First-principles data

Calculations on SrAlSiH [P-3m1] with r2SCAN+D3 yield a total spin moment per formula unit of 0.00 μB.
With OFR2, we obtain for PuMn2Si2 [I4/mmm] (remark: other calculations of this phase find no net moment) a magnetic moment of 8.29 μB per formula unit.
Calculations on HfCoSi [F-43m] with revPBE (remark: another spin order may be lower) yield a net magnetisation per formula unit of 0.82 μ_B.
Calculations on Nb2PdTe6 [P-31m] with r2SCAN+rVV10 (remark: the magnetic order is undecided) yield a magnetic moment per formula unit of 1.23 μB.
Calculations on NaSbS2 [Cc] with r2SCAN+rVV10 yield a net magnetic moment of 0.00 μB per formula unit.
With DFT-PBEsol, we obtain for MnRh [Pm-3m] (remark: other calculations of this phase find no net moment) a magnetic moment per formula unit of 4.0 μB.
Calculations on Tl2TiS4 [Pbca] with DFT-r2SCAN yield a total magnetic moment per formula unit of 0.00 μB.
Calculations on UIrGe2 [Immm] with PBEsol+SOC (remark: doubtful; other calculations of this phase find no net moment) yield a net magnetic moment of 1.36 μB/formula unit.
With r2SCAN+U+rVV10, we obtain for CrAsO3 [P-31c] a net magnetic moment of 0.00 μB per formula unit.
Calculations on Pb2V2Te5 [P-3m1] with DFT (LDA) (remark: another spin order may be lower) yield a total spin moment per formula unit of 4.15 μB.
With r2SCAN+rVV10, we obtain for MgPuBr6 [P-31m] a net magnetic moment of 0.00 μB per formula unit.
Calculations on GaAlP2 [P6_3mc] with r2SCANh yield a net magnetic moment of 0.00 μB per formula unit.